{"compound": "AuSCl", "space_group": "P1̄, no. 2", "method": "r2SCAN+rVV10", "cell volume V [Å³]": 141.2, "number of atoms in the cell": 6, "volume per atom [Å³]": 23.54}
{"compound": "Ru₄CoIr₇", "space_group": "C2, no. 5", "method": "PBEsol", "cell volume V [Å³]": 324.1, "number of formula units Z": 2, "volume per atom [Å³]": 13.51}
{"compound": "chalcopyrite GaAlN₂", "method": "LDA", "cell volume V [Å³]": 170.7, "number of formula units Z": 4}
{"compound": "YPtMg", "space_group": "P6̄2m, no. 189", "method": "LDA", "cell volume V (Z = 3) [Å³]": 181.6}
{"compound": "Cu₅Sn", "space_group": "R32, no. 155", "method": "AM05", "cell volume V (hexagonal axes) [Å³]": 232.0, "number of formula units Z": 3}
{"compound": "ordered Hf₄Al₁.₅Ga₀.₅S", "space_group": "P1, no. 1", "method": "PBEsol", "remark": "doubtful: it relaxed to a cell whose proportions differ from the given one's by over 8%", "cell volume V [Å³]": 262.2, "number of atoms in the cell": 14}
{"compound": "SiC", "space_group": "Cm", "method": "GFN1-xTB (tight binding)", "cell volume V (Z = 8) [Å³]": 190.6}
{"compound": "Cr₆Ni₁₆Si₇ G phase", "method": "r2SCAN", "cell volume V (Z = 4) [Å³]": 1342}
{"compound": "Lu₃Ag₂Al", "space_group": "P3̄m1, no. 164", "method": "r2SCAN", "cell volume V [Å³]": 132.4, "number of formula units Z": 1}
{"compound": "carobbiite (potassium fluoride)", "method": "SCAN", "cell volume V [Å³]": 148.5, "number of formula units Z": 4}
{"compound": "BaYSe₂F", "space_group": "P4/mmm, no. 123", "method": "PET-MAD-S 1.6+D3(BJ) (machine-learned potential)", "cell volume V (Z = 1) [Å³]": 135.0}
{"compound": "NaBa₃Sm₃Si₆O₂₀", "space_group": "Ama2, no. 40", "method": "r2SCAN", "cell volume V [Å³]": 1979, "number of atoms in the cell": 132}
{"compound": "La₂NF", "space_group": "R3̄m, no. 166", "method": "r2SCAN", "cell volume V (hexagonal axes, 12 atoms) [Å³]": 219.8, "volume per atom [Å³]": 18.32}
{"compound": "Hf₃Pd₂Pb₃", "space_group": "P6̄2m, no. 189", "method": "HSE03", "cell volume V (Z = 1) [Å³]": 170.1, "volume per atom [Å³]": 21.26}
{"compound": "BaMo₃Sb₃", "space_group": "P6₃/m, no. 176", "method": "r2SCAN", "cell volume V (14 atoms) [Å³]": 372.8}
{"compound": "Cu", "space_group": "Fm-3m", "method": "EAM (force field)", "cell volume V [Å³]": 47.24, "number of atoms in the cell": 4}